CaV2O4 (P1, No. 1); r2SCAN+U; stiffness matrix element C24 -19.8 GPa; stiffness matrix element C25 6.6 GPa; stiffness matrix element C26 -3.3 GPa; stiffness matrix element C34 3.4 GPa; stiffness matrix element C35 5.0 GPa; stiffness matrix element C36 -7.9 GPa
Mg2Zn2Ga3 (C2/m, No. 12); r2SCAN meta-GGA; stiffness matrix element C11 83.5 GPa; stiffness matrix element C12 44.3 GPa; stiffness matrix element C13 45.7 GPa; stiffness matrix element C22 93.8 GPa; stiffness matrix element C23 48.2 GPa; stiffness matrix element C33 103 GPa
Ti5S8 (Pm); r2SCAN+rVV10; stiffness matrix element C11 155 GPa; stiffness matrix element C12 32.8 GPa; stiffness matrix element C13 20.1 GPa; stiffness matrix element C22 161 GPa; stiffness matrix element C23 19.9 GPa; stiffness matrix element C33 69.1 GPa
Y3Ag3Zn8 (Immm, No. 71); r2SCAN meta-GGA; stiffness matrix element C44 40.6 GPa; stiffness matrix element C55 28.2 GPa; stiffness matrix element C66 49.9 GPa
PbSe (Cm); r2SCAN+rVV10; stiffness matrix element C11 53.1 GPa; stiffness matrix element C12 8.2 GPa; stiffness matrix element C13 16.8 GPa; stiffness matrix element C22 61.7 GPa; stiffness matrix element C23 36.0 GPa; stiffness matrix element C33 49.6 GPa
HfNbCuSi2 (C2/m, No. 12); r2SCAN meta-GGA; stiffness matrix element C46 -2.1 GPa
AgIn5S8 (C2, No. 5); r2SCAN+rVV10; stiffness matrix element C46 0.2 GPa
Ba2PtAu3 (Pmm2); r2SCAN meta-GGA; stiffness matrix element C11 61.1 GPa; stiffness matrix element C12 33.8 GPa; stiffness matrix element C13 35.1 GPa; stiffness matrix element C22 101 GPa; stiffness matrix element C23 77.7 GPa; stiffness matrix element C33 99.8 GPa
Sc2Ni3Al9 (C2/c); r2SCAN meta-GGA; stiffness matrix element C44 85.1 GPa; stiffness matrix element C55 84.0 GPa; stiffness matrix element C66 89.4 GPa; stiffness matrix element C15 6.5 GPa; stiffness matrix element C25 -4.7 GPa; stiffness matrix element C35 5.1 GPa
half-Heusler ZrNiSn (F-43m, No. 216); r2SCAN meta-GGA; stiffness matrix element C11 257 GPa; stiffness matrix element C12 69.5 GPa; stiffness matrix element C44 73.4 GPa
BaMg2P2 (P-3m1); r2SCAN+rVV10; stiffness matrix element C11 106 GPa; stiffness matrix element C12 30.5 GPa; stiffness matrix element C13 30.0 GPa; stiffness matrix element C33 112 GPa; stiffness matrix element C44 47.7 GPa; stiffness matrix element C14 7.6 GPa
Mg2In8Sn (P4/mmm, No. 123); r2SCAN meta-GGA; stiffness matrix element C11 55.5 GPa; stiffness matrix element C12 36.2 GPa; stiffness matrix element C13 36.5 GPa; stiffness matrix element C33 65.1 GPa; stiffness matrix element C44 6.0 GPa; stiffness matrix element C66 10.3 GPa